First-principles data

With DFT (r2SCAN), we obtain for the 121Sb Mössbauer parameters of Ni6 Pt1 Sb1 (space group #225) a Sb isomer shift relative to InSb of 2.51 mm/s and a quadrupole coupling eQV_zz at the Sb site of 0.00 mm/s. With DFT (r2SCAN), we obtain for the 121Sb Mössbauer parameters of F13 Li1 Sb4 (space group #82) a Sb isomer shift relative to InSb of -7.45 mm/s, a quadrupole coupling eQV_zz at the Sb site of 15.11 mm/s, a main component V_zz of the EFG tensor at Sb of -34.5 ×10²¹ V/m² and an antimony electric field gradient (EFG) asymmetry parameter of 0.16.